DFT results

formula, symmetry, system, theory, remark, RPBE ΔE_ads(*O) [eV]
KPd4Se2Cl4(001) surface, "P-42m, No. 111", slab: large, RPBE, relaxed again to a volume 11% larger than its try's, 3.71